Calculated properties

At the r2SCAN+U level, MgFe4(PO4)4 (P-1) shows a TCW of -78 K.

At the r2SCAN level, Gd2(BO3)F3 (P21/c) shows a TCW of -0.60 K.

According to r2SCAN+U, CaMn4O6 (P21) has a TCW of -81 K.

At the r2SCAN level, orthorhombic La2Co2AlC (Immm) (remark: The state that began with all its spins parallel has lost its moments, and lies 13 meV per spin above this order in r2SCAN, which is far less than parallel spins do in the model. So its spins don't follow the model, and none of these values can be relied on) shows a TCW of -159 K.

At the r2SCAN+U level, monoclinic Ag2Cu3Cl8 (C2/m) shows a TCW of 4.0 K.

At the r2SCAN+U level, orthorhombic cesium manganate(VI) (Pnma) shows a TCW of 1.6 K.

At the r2SCAN+rVV10 level, β-ReCl4 (P2/c) shows a TCW of -244 K. Experimentally, ReCl4 (phase not stated) has a Curie-Weiss temperature of -108 K (fit over 220-300 K, magnetic susceptibility).

At the r2SCAN level, orthorhombic HfCoGe (Pnma) shows a TCW of 297 K.